crystal & symmetry & functional & remark & net moment [μB/formula unit] \\
\hline
Mo3P4 & P-6m2 & DFT (r2SCAN) & - & 0.00 \\
AuTaO4 & P2/c & DFT (r2SCAN) & - & 0.00 \\
Rb3AuHg2Pb2 & C2/m & r2SCAN+rVV10 & - & 0.00 \\
Lu3In & P63/mmc & DFT (r2SCAN) & the magnetic order is undecided & 0.00 \\
Hf4Se & I-42d & DFT (r2SCAN) & - & 0.00 \\
CuK2NbSe4 & Fddd & r2SCAN+rVV10 & - & 0.00 \\
Cs2O3Zr & Cmcm & DFT (r2SCAN) & - & 0.00 \\
MgNa2Pd2 & I4/mmm & DFT (r2SCAN) & - & 0.00 \\
BiInTe2 & R-3m & rev-vdW-DF2 & - & 0.00 \\
ZnPSeS2 & C2/m & r2SCAN+D4 & - & 0.00 \\
CF2Ti2 & R-3m & r2SCAN+rVV10 & - & 0.00 \\
Mg2ZrCl2F6 & C2/m & DFT (r2SCAN) & - & 0.00 \\